Simulation summary

Compound, Symmetry, Functional, Result
CsY5S8, C2/m, r2SCAN+rVV10, E_above_hull 21 meV atom⁻¹; E_coh per atom 5.71 eV per atom; density 3.67 g/cm³
SrCo3O13P3, "P2_1/m, monoclinic", r2SCAN+U, E_above_hull 49 meV atom⁻¹; density 3.96 g/cm³